Computed values

Within r2SCAN+U, scaled to measurement, Ca3Al2Si3O12 in Ia-3d is found to have an energy of Mn²⁺'s emission from r2SCAN+U of 2.11 eV. Ag2ZnCl4 in Fd-3m (ion: Mn2+) was studied in r2SCAN+U, scaled to measurement, where its energy of Mn²⁺'s emission from r2SCAN+U equals 2.49 eV. Within r2SCAN+U, scaled to measurement, Ca2PbAlF9 in P-1 is found to have an energy of Mn²⁺'s emission from r2SCAN+U of 2.38 eV. Within r2SCAN+U, scaled to measurement, ordered Mg0.75Zn0.25O in Pm-3m is found to have an energy of Mn²⁺'s emission from r2SCAN+U of 1.66 eV. Within r2SCAN+U, scaled to measurement, Mg2B2O5 in P-1 is found to have an energy of Mn²⁺'s emission from r2SCAN+U of 1.94 eV. MgZn2S3 in Cmc2_1 was studied in r2SCAN+U, scaled to measurement, where its energy of Mn²⁺'s emission from r2SCAN+U equals 2.31 eV. Ca2Cd2ZrSi3O12 in I4_1/acd was studied in r2SCAN+U, scaled to measurement, where its energy of Mn²⁺'s emission from r2SCAN+U equals 1.66 eV.